Li$_6$CdGe$_3$Te$_2$Se$_4$S$_4$ in C2
functional: DFT-r2SCAN
net magnetic moment: 0.00 μB/formula unit

MoO(AsO$_4$) in Pnma
functional: r2SCAN+U
total magnetic moment: 0.00 μB per formula unit

Ti$_8$Al$_3$ intermetallic in C2/m
functional: DFT-r2SCAN
magnetic moment: 0.00 μB per formula unit

Ni2Si in Pnma
functional: DFT (LDA)
magnetic moment: 0.00 μB/formula unit

LiCu2VO4 in P-42m
functional: DFT-r2SCAN
magnetic moment: 0.00 μB/formula unit

nickel titanium telluride (NiTi$_2$Te$_5$) in P6$_3$/mmc
functional: r2SCAN+rVV10
remark: the magnetic order is undecided
net magnetic moment: 0.00 μB per formula unit

Rb$_2$HgZn$_2$GeTe$_6$ in C2/c
functional: r2SCAN+rVV10
net moment: 0.00 μB/formula unit

BiNiO$_2$S in P4mm
functional: DFT-PBE
net moment per formula unit: 0.49 μB

CsAu$_3$Pb$_4$ intermetallic in Cmcm
functional: DFT-r2SCAN
magnetic moment: 0.00 μB/formula unit

HfAu3 in Pmmn
functional: DFT-r2SCAN
magnetic moment: 0.00 μB/formula unit

C14 Laves phase NbFe$_2$ in P6$_3$/mmc
functional: LAK
net magnetic moment: 4.97 μB per formula unit

Ti4WCu3 in P4/mmm
functional: DFT-PBEsol
remark: another spin order may be lower
magnetic moment: 1.87 μB/formula unit